{"compound": "Cs4HgP2", "space_group": "R-3m", "method": "hybrid DFT (HSE06)", "cell volume (hexagonal axes) [Å³]": 959.5, "number of atoms in the cell": 21}